Computed values

Calculations on WPt3Zn2 (P4/mmm) with DFT-r2SCAN yield a ΔE_hull of 26 meV per atom, a cohesion energy of 5.14 eV per atom, a density of states at the Fermi level of 0.40 per eV per atom, a bare Sommerfeld coefficient of 5.64 mJ/(mol K²), a ρ of 17.09 g cm⁻³ and a spin-orbit-corrected formation energy per atom of -0.457 eV per atom.

With r2SCAN+rVV10, we obtain for Na2YPaTe4 (P2/m) a ΔE_hull of 23 meV per atom, a cohesion energy of 4.24 eV per atom, a density of states at the Fermi level of 0.25 per eV per atom, a bare Sommerfeld coefficient of 4.72 mJ/(mol K²), a ρ of 5.80 g cm⁻³ and a spin-orbit-corrected formation energy per atom of -1.295 eV per atom.

With DFT-r2SCAN, we obtain for Zr2Ti4In3N3 (C2/c) a ΔE_hull of 17 meV per atom, a cohesion energy of 5.50 eV per atom, a density of states at the Fermi level of 0.47 per eV per atom, a bare Sommerfeld coefficient of 13.2 mJ/(mol K²) and a ρ of 6.87 g cm⁻³.

Calculations on CaIrSb2 (P4/nmm) with DFT-r2SCAN yield a ΔE_hull of 112 meV per atom, a cohesion energy of 4.20 eV per atom, a density of states at the Fermi level of 0.38 per eV per atom, a bare Sommerfeld coefficient of 3.56 mJ/(mol K²), a ρ of 8.34 g cm⁻³ and a spin-orbit-corrected formation energy per atom of -0.615 eV per atom.

Calculations on NdZn5 (P6/mmm) with DFT-r2SCAN yield a heat capacity at 50 K and constant volume of 58.8 J/(mol K), a heat capacity at 100 K and constant volume of 111.0 J/(mol K), a heat capacity at 200 K and constant volume of 138.0 J/(mol K), a heat capacity at 298 K and constant volume of 144.0 J/(mol K), a heat capacity at 600 K and constant volume of 148.2 J/(mol K) and a heat capacity at 1000 K and constant volume of 149.4 J/(mol K).

Calculations on NbAu (Cmme) with DFT-r2SCAN yield a ΔE_hull of 41 meV per atom, a cohesion energy of 5.07 eV per atom, a density of states at the Fermi level of 0.63 per eV per atom, a bare Sommerfeld coefficient of 2.98 mJ/(mol K²), a ρ of 13.63 g cm⁻³ and a spin-orbit-corrected formation energy per atom of -0.159 eV per atom.

Calculations on CoIr2Zn (P4mm) with PBEsol+DMFT yield a Sommerfeld coefficient γ of 16.720 mJ/(mol K²).

With DFT-r2SCAN, we obtain for Ni3Al co-doped with Au (3 of 15 Ni sites) and Sb (2 of 5 Al sites) (remark: it fails the test of stability) a relative formation volume of -12.41 %, a formation energy of -0.2429 eV/atom and a signed distance to the convex hull of competing phases (negative if stable) of 0.0627 eV/atom.